Within r2SCAN, Zr2Pd2Ag2InAl [P-4m2] is found to have a quadrupole coupling size (Al) of 1.12 MHz and a highest NQR line (Al) of 0.337 MHz.
Within r2SCAN, LaNb2Ru2 [I4/mmm, tetragonal] is found to have a quadrupole coupling size (Nb) of 81.5 MHz, a highest NQR line (Nb) of 13.6 MHz, a field gradient Vzz (Ru) of -9.78 ×10²¹ V/m², a field gradient's asymmetry (Ru) of 0.00, a quadrupole coupling size (Ru) of 109 MHz and a highest NQR line (Ru) of 32.6 MHz.
Ba5Ga3Al2Sn [P-6m2] was studied in r2SCAN, where its quadrupole coupling size (Al) equals 3.13 MHz, its highest NQR line (Al) equals 0.938 MHz, its field gradient Vzz (Sn) equals -1.32 ×10²¹ V/m² and its field gradient's asymmetry (Sn) equals 0.00.
Within r2SCAN+rVV10, Ca2Mn2Si2C [I4/mmm, tetragonal] is found to have a quadrupole coupling size (Mn) of 52.0 MHz, a highest NQR line (Mn) of 15.3 MHz, a field gradient Vzz (Si) of 0.67 ×10²¹ V/m², a field gradient's asymmetry (Si) of 0.00, a field gradient Vzz (C) of 1.95 ×10²¹ V/m² and a field gradient's asymmetry (C) of 0.00.
Co8RuS8 [Fm-3m, cubic] was studied in r2SCAN, where its quadrupole coupling size (Ru) equals 6.00 MHz and its highest NQR line (Ru) equals 1.73 MHz.
YbCuBi [P63mc, hexagonal] was studied in r2SCAN, where its quadrupole coupling size (Bi) equals 33.2 MHz and its highest NQR line (Bi) equals 5.53 MHz.
NbRuGe [Pnma, orthorhombic] was studied in r2SCAN, where its quadrupole coupling size (Ru) equals 23.1 MHz, its highest NQR line (Ru) equals 6.46 MHz, its field gradient Vzz (Ge) equals 2.27 ×10²¹ V/m², its field gradient's asymmetry (Ge) equals 0.14, its quadrupole coupling size (Ge) equals 10.8 MHz and its highest NQR line (Ge) equals 1.79 MHz.
Within r2SCAN+rVV10, K2PaI2Br4 [C2/m] is found to have a quadrupole coupling size (I) of 140 MHz, a highest NQR line (I) of 42.0 MHz, a field gradient Vzz (Br) of 4.24 ×10²¹ V/m², a field gradient's asymmetry (Br) of 0.21, a quadrupole coupling size (Br) of 31.7 MHz and a highest NQR line (Br) of 15.9 MHz.
BaGaSn [P-6m2, hexagonal] was studied in r2SCAN, where its quadrupole coupling size (Ga) equals 6.20 MHz, its highest NQR line (Ga) equals 3.10 MHz, its field gradient Vzz (Sn) equals -11.4 ×10²¹ V/m² and its field gradient's asymmetry (Sn) equals 0.00.
ordered Sr0.5Ca0.5Pt4B [P6/mmm, hexagonal] was studied in r2SCAN, where its quadrupole coupling size (Ca) equals 2.19 MHz, its highest NQR line (Ca) equals 0.469 MHz and its field gradient's asymmetry (B) equals 0.00.
Ca3SbBO3 [P63/mmc, hexagonal] was studied in r2SCAN, where its quadrupole coupling size (B) equals 2.78 MHz, its highest NQR line (B) equals 1.39 MHz, its field gradient Vzz (O) equals -4.26 ×10²¹ V/m², its field gradient's asymmetry (O) equals 0.79, its quadrupole coupling size (O) equals 2.64 MHz and its highest NQR line (O) equals 0.722 MHz.
Within r2SCAN+rVV10, ordered Cs0.25K0.5Li0.25I [Cmcm, orthorhombic] is found to have a quadrupole coupling size (K) of 0.579 MHz, a highest NQR line (K) of 0.292 MHz, a field gradient Vzz (Li) of -0.023 ×10²¹ V/m², a field gradient's asymmetry (Li) of 0.10, a quadrupole coupling size (Li) of 0.022 MHz and a highest NQR line (Li) of 0.011 MHz.